Calculated properties

GeP2 [Pmc21] was studied in r²SCAN, where its volume equals 23.5 Å³/atom. Within r²SCAN+rVV10, hexagonal KCuSe [P-6m2] is found to have a density of 4.26 g/cm³ and a cohesive energy of 3.38 eV/atom. Within r²SCAN+D3(BJ), α-TiCl3 is found to have a mean distance to the nearest neighbour of 2.410 Å and a mean spacing of the layers of 5.816 Å. Within HSE, trigonal CeCd2O2F4 [P-3m1] is found to have a computed least direct gap of 4.00 eV. TiIrAl [I4mm] was studied in GGA-PBEsol, where its formation energy equals -0.73 eV/atom. rhombohedral NaN3 [R-3m] (+3% [0001] uniaxial strain) was studied in GGA-PBEsol (remark: doubtful), where its lowest optical phonon at the zone centre (negative if imaginary) equals 119.4 cm⁻¹. Sr2CmTaO6 [P21/c] was studied in r²SCAN, where its density equals 7.94 g/cm³, its energy above competing phases equals -14 meV/atom and its cohesive energy equals 6.58 eV/atom. Within WC, trigonal Zr2As2S [P-3m1] is found to have a hole mass (harmonic mean over directions) of 0.259 m_e. orthorhombic Ce2B3C5 [Amm2] was studied in r²SCAN, where its density equals 5.72 g/cm³, its energy above competing phases equals 101 meV/atom, its cohesive energy equals 6.79 eV/atom and its states at Fermi level equals 0.41 per eV per atom. monoclinic Zn2SeCl2 [C2] was studied in r²SCAN+rVV10, where its density-of-states mass of the electrons equals 0.28 mₑ, its electron mass in the lightest direction equals 0.28 mₑ, its electron mass in the heaviest direction equals 0.32 mₑ, its electrons' distance to the next band at their edge equals 1.27 eV, its density-of-states mass of the holes equals 4.38 mₑ and its hole mass in the lightest direction equals 0.63 mₑ. cubic ordered Al0.75Ga0.25Sb [P-43m] was studied in PET-OMat-S (machine-learned potential), where its bulk modulus equals 49 GPa. tetragonal CdBrF [P4/nmm] was studied in r²SCAN, where its computed band gap equals 2.45 eV. Within the learned potential PET-MAD, at its own relaxed structure and not DFT's, rhombohedral Li3IrAs [R3m] is found to have a volume, as a learned potential alone relaxes it of 13.66 Å³ per atom, a formation energy, as a learned potential alone relaxes it of -0.473 eV per atom and an energy above rivals, as a learned potential alone relaxes it of 186 meV per atom. monoclinic PbBiCuFe2S6 [Cm] was studied in r²SCAN, where its density equals 5.46 g/cm³, its energy above competing phases equals 38 meV/atom and its cohesive energy equals 3.78 eV/atom. A two-dimensional (2D) nanosheet of monoclinic SnPtSe4 [C2/c] (layer number N = 1) was studied in optB88-vdW, where its cleavage energy equals 0.38 J/m2. TaRuSb [F-43m] was studied in r²SCAN+rVV10, where its shear modulus equals 79 GPa and its Young's modulus equals 209 GPa.